Simulation summary

compound	symmetry	case	functional	remark	result	experimental value
ordered Hf0.5Zr0.5W2	F-43m	-	r²SCAN	-	C11 339 GPa; C12 171 GPa; C44 107 GPa	-
InAl2CrS6	C2/c	-	r²SCAN	-	C46 11.0 GPa	-
YLuH4	P4/mmm	1 + 1 superlattice	PBEsol	-	mean density of states in a window of roughly ±0.4 eV centred on EF 0.212 states/eV per atom; Hill-averaged shear modulus GH 57.10 GPa; isotropic Young's modulus in the Voigt–Reuss–Hill (VRH) scheme 142.1 GPa; Drude ħω_p (rms average over x, y and z) 4.787 eV; Drude plasma frequency for light polarized in the basal plane 4.785 eV; intraband plasma frequency ωp (E ∥ c) 4.793 eV	-
SrPbO2	P21/c	-	r2SCAN+rVV10	-	formation enthalpy -2.12 eV atom⁻¹	-
Sb2Te3	P-3m1	-	HSE06 + SOC	-	intrinsic σ/τ at 300 K 0.024 ×10¹⁸ per Ω m s; intrinsic σ/τ at 600 K 0.37 ×10¹⁸ per Ω m s; intrinsic σ/τ at 900 K 1.5 ×10¹⁸ per Ω m s	-
Bi4RhGe5O18	P1	-	HSE06	-	calculated E_gap 2.37 eV	-
Y4PTe2S	P2/m	-	r2SCAN+rVV10	-	C46 23.6 GPa	-
LiAc(CO3)2	C2/c	-	r²SCAN	-	formation energy relative to the convex hull 0.0 meV atom⁻¹; cohesive energy of the solid 6.11 eV atom⁻¹; crystallographic density Dx 4.89 g/cc; formation enthalpy with spin-orbit coupling -2.366 eV atom⁻¹	-
LiFeSe2	R-3m	-	PBEsol	-	mean atomic volume 16.4 Å3/atom	-
smithsonite (ZnCO3)	-	-	vdW-DF-cx	-	formation enthalpy -1.50 eV atom⁻¹	formation enthalpy -812.78 kJ/mol (298.15 K)
BiSb3Se4Te2	Cm	-	HSE06	-	calculated Eg^dir 0.594 eV	-
W2CoNiAl4	P4mm	-	rVV10	doubtful: it includes the strain energy of another functional's geometry	formation enthalpy -0.25 eV atom⁻¹	-
HfIr3Al2	P4/mmm	-	r²SCAN	-	formation enthalpy -1.05 eV atom⁻¹	-
ordered K0.5Na0.5MgAs	P4mm	-	MACE-MPA-0 (machine-learned potential)	-	lowest optical-branch frequency at the BZ center (negative for an imaginary mode) 85.63 cm⁻¹	-
Tl2OsBr4F2	C2/m	-	r2SCAN+rVV10	-	principal EFG component Vzz at the Tl site -4.95 ×10²¹ V/m²; thallium electric field gradient (EFG) asymmetry parameter 0.45; principal EFG component Vzz at the Br site 35.1 ×10²¹ V/m²; bromine electric field gradient (EFG) asymmetry parameter 0.08; Br quadrupolar coupling constant CQ (absolute value) 262 MHz; max. NQR freq. (Br) 131 MHz	-
YLuSb	P4/nmm	-	PET-MAD-S 1.6 (machine-learned potential)	-	lowest optical-branch frequency at the BZ center (negative for an imaginary mode) 68.30 cm⁻¹	-
WB2	R-3m	-	BEEF-vdW	-	mean density of states in a window of roughly ±0.2 eV centred on EF 0.309 states/eV per atom	-
Na4AgVCl8	Cmmm	-	HSE06	-	calculated E_gap 2.30 eV	-
Rb4IrSbCl12	P4/mmm	-	r2SCAN+rVV10	-	mean atomic volume 26.9 Å3/atom	-
CaNi2As2	I4/mmm	(001) surface, ending in half a plane of Ca over As	r²SCAN	-	direction-averaged surface stress (tensile positive) 1.3 N/m	-
CuV3O8	P-1	at 300 K	r²SCAN	-	κph 7.0 W/(m K); lattice thermal conductivity κ_pure of isotopically pure material 7.0 W/(m K); phonon thermal conductivity for a grain size of 100 nm 4.8 W/(m K); phononic thermal diffusivity 2.9 mm²/s; heat capacity at constant volume (Cv) 2.43 MJ/(m³ K); anharmonic phonon linewidth as a percentage of phonon frequency (weighted by heat capacity) 2.3	-
Ca2CrO4	I4/mmm	+4.5% shear strain between [110] and [001]	PBEsol+DMFT	-	largest long-lived d-shell local moment in the paramagnetic state 1.714 μ_B; maximum short-time (τ = 0) d-shell moment 2.269 μ_B; m*/m_band 3.374	-
LaYCo6	R3m	-	r²SCAN	-	net magnetization 1.01 μ_B/atom	-
MgMnO(AsO4)	P2_12_12_1	-	r2SCAN+U	-	Mn quadrupolar coupling constant CQ (absolute value) 10.8 MHz; max. NQR freq. (Mn) 2.94 MHz; principal EFG component Vzz at the As site 6.35 ×10²¹ V/m²; arsenic electric field gradient (EFG) asymmetry parameter 0.74; As quadrupolar coupling constant CQ (absolute value) 47.7 MHz; max. NQR freq. (As) 25.9 MHz	-
CsTmS2	R-3m	at 600 K	r2SCAN+rVV10	-	a-axis lattice thermal conductivity 2.1 W/(m K); lattice thermal conductivity along [010] 2.1 W/(m K); κL,c 1.4 W/(m K)	-
C10H8CoN2O6V2	P-1	-	HSE06	-	calculated E_gap 3.20 eV	-
Ba2BiCoO6	I4/mmm	O 1s core level	r2SCAN+U	-	binding energy below the valence band edge 527.85 eV	-
C26H24Cd2N6O14	P-1	-	r2SCAN+rVV10	-	density of states effective mass of holes 13 m₀; valence band effective density of states Nv at 300 K 1.2e+21 per cm³; energy separation between the two highest valence bands 0.00 eV	-
C14H16N2O4	Pc	-	r2SCAN+rVV10	-	calculated E_gap 3.27 eV	-
NaCoInF6	P-31c	-	r2SCAN+U	-	net magnetization 0.33 μ_B/atom	-
CaLaON	P4/mmm	-	r²SCAN	-	energy separation between the two highest valence bands 0.00 eV	-
CaFe2O4-type BaLa2O4	-	at 300 K	r²SCAN	-	median vg (heat carriers, highest-κ direction) 1.7 km/s; median lifetime of the phonons responsible for heat conduction along the easiest heat-flow direction 2.7 ps	-